DFT results

At the DFT (r2SCAN) level, KW3S3 (P63/m) shows a unit cell volume of 303.5 Å³ and a number of formula units Z of 2.

According to DFT (PBEsol), ZnSiS3 (R-3) has a unit cell volume (hexagonal axes) of 533.2 Å³ and a number of formula units Z of 6.